DFT results

half-Heusler TiIrAs was studied in r²SCAN, where its unit-cell volume (Z = 4) equals 205.9 Å³.
CuCd2AlTe4 (I-42m) was studied in GGA-PBEsol, where its unit-cell volume (16 atoms) equals 482.8 Å³ and its volume per atom equals 30.17 Å³.
Li3Sn4Se8 (C2/m, #12) was studied in r2SCAN+rVV10, where its unit-cell volume (Z = 2) equals 696.0 Å³.
Lu2Mg (P63/mmc, #194) was studied in r2SCAN+SOC, where its unit-cell volume equals 161.8 Å³, its number of formula units Z equals 2 and its volume per atom equals 26.96 Å³.
Cs2Sb3O8 (C2/m, #12) was studied in r²SCAN, where its unit-cell volume equals 486.7 Å³, its number of formula units Z equals 2 and its volume per atom equals 18.72 Å³.
Sn3Pb3Se5Te (P3m1, #156) was studied in r²SCAN, where its unit-cell volume (12 atoms) equals 350.3 Å³.
SrReH9 (P63/mmc, #194) was studied in r²SCAN, where its unit-cell volume equals 200.0 Å³ and its number of formula units Z equals 2.
Within HSEsol, Ba2IBrF2 (Pmma, #51) is found to have a unit-cell volume of 317.0 Å³ and a number of formula units Z of 2.
Within DFT-LDA, TlI (P21/m, #11) is found to have a unit-cell volume (4 atoms) of 142.2 Å³ and a volume per atom of 35.55 Å³.
Within GGA-PBE, Gd2Zn17 (R-3m, #166) is found to have a unit-cell volume (hexagonal axes, Z = 3) of 927.5 Å³.
Within r2SCAN+rVV10, ZnSb2O4 (P42/mbc, #135) is found to have a unit-cell volume (Z = 4) of 427.3 Å³.
AgCuAl2 (Imm2, #44) was studied in PET-OMat-S (machine-learned potential), where its unit-cell volume equals 121.6 Å³, its number of atoms in the cell equals 8 and its volume per atom equals 15.20 Å³.